Task: estimate the r2SCAN+rVV10 with independent particles and G0W0's gap result for rhombohedral NbTeI [R3m] (remark: on G0W0's gap).
Answer: limiting solar efficiency of a film 500 nm thick 18.1 %